Within DFT-r2SCAN, Ta<sub>2</sub>WAu (No. 65) is found to have an electric field gradient V<sub>zz</sub> at Ta of -11.5 ×10²¹ V/m², a Ta quadrupolar coupling magnitude of 880 MHz, a frequency of the uppermost Ta NQR line of 188 MHz and an electric field gradient V<sub>zz</sub> at W of 8.44 ×10²¹ V/m².

Within DFT-r2SCAN, VPdB (No. 63) is found to have an electric field gradient V<sub>zz</sub> at V of 2.20 ×10²¹ V/m², a η of the EFG at V of 0.26, a V quadrupolar coupling magnitude of 2.76 MHz, a frequency of the uppermost V NQR line of 0.588 MHz, an electric field gradient V<sub>zz</sub> at Pd of -3.81 ×10²¹ V/m² and a η of the EFG at Pd of 0.06.

Zn(AsF6)F (Imma) was studied in DFT-r2SCAN, where its electric field gradient V<sub>zz</sub> at Zn equals -10.1 ×10²¹ V/m², its η of the EFG at Zn equals 0.00, its Zn quadrupolar coupling magnitude equals 29.8 MHz, its frequency of the uppermost Zn NQR line equals 8.94 MHz, its electric field gradient V<sub>zz</sub> at As equals -9.09 ×10²¹ V/m² and its η of the EFG at As equals 0.10.

Sr<sub>5</sub>Ru<sub>2</sub>N<sub>6</sub> (No. 15) was studied in DFT-r2SCAN, where its electric field gradient V<sub>zz</sub> at Ru equals -5.40 ×10²¹ V/m², its η of the EFG at Ru equals 0.92, its Ru quadrupolar coupling magnitude equals 60.0 MHz and its frequency of the uppermost Ru NQR line equals 16.1 MHz.